Calculated properties

According to DFT (r2SCAN), LaSc5In6 (Immm) has a ΔE_hull of 75 meV atom⁻¹, an atomisation energy per atom of 3.70 eV/atom, a N(EF) of 0.57 per eV per atom, an unrenormalised electronic heat capacity coefficient of 16.0 mJ/(mol K²) and a density of 6.13 g/cm3. According to DFT (r2SCAN), Mn2RuSi (F-43m) has a ΔE_hull of 42 meV atom⁻¹, an atomisation energy per atom of 4.72 eV/atom, a N(EF) of 0.56 per eV per atom, an unrenormalised electronic heat capacity coefficient of 5.32 mJ/(mol K²) and a density of 7.81 g/cm3. At the DFT (r2SCAN) level, Ni5ZnGa2 (I4/mmm) shows a ΔE_hull of 67 meV atom⁻¹, an atomisation energy per atom of 4.06 eV/atom, a N(EF) of 0.52 per eV per atom, an unrenormalised electronic heat capacity coefficient of 9.68 mJ/(mol K²) and a density of 9.05 g/cm3. According to DFT (r2SCAN), Y4Fe3B6 (C2/m) has a ΔE_hull of 75 meV atom⁻¹, an atomisation energy per atom of 5.57 eV/atom, a N(EF) of 0.28 per eV per atom, an unrenormalised electronic heat capacity coefficient of 8.5 mJ/(mol K²) and a density of 5.40 g/cm3.